Calculated properties

With DFT-r2SCAN, we obtain for tetragonal Cu14InGa in No. 123 an energy above hull of 29 meV/atom, a cohesive energy of 3.74 eV/atom, a states at Fermi level of 0.30 per eV per atom, an unenhanced Sommerfeld coefficient of 11.2 mJ/(mol K²) and a density of 9.12 g/cm³.